First-principles data

[r²SCAN] Ca2Ir7Al12 in P-6: permittivity at 633 nm (ε1) = -0.33, permittivity at 633 nm (ε2) = 15
[GGA-PBEsol] Nb2AlC in R3m (remark: without LO-TO splitting): highest zone-center phonon frequency = 653 cm⁻¹
[r²SCAN] Tl2GaF5 in Cmcm: volume = 18.9 Å³ per atom
[r²SCAN] BiScO3 in C2/c: nearest neighbours (Sc–O) = 2.08 Å, nearest neighbours (Bi–O) = 2.17 Å
[r2SCAN+rVV10] PtGeSe4 in C2/m, for T = 300 K: cubic forces at classical thermal displacements percent of harmonic = 15, four phonon percent of heat carrying phonons scattering = 5, tunnelling percent of conductivity = 1
[r²SCAN] Sc3MgRu2 in P4/mmm: volume = 18.9 Å³ per atom
[r²SCAN] LiIn2AsTe2 in I-4m2: mean electron effective mass = 0.11 electron masses
[HSE] CuMg2Cl6 in C2/m: sizes of the largest moments within atomic spheres (Cu) = 0.70 μB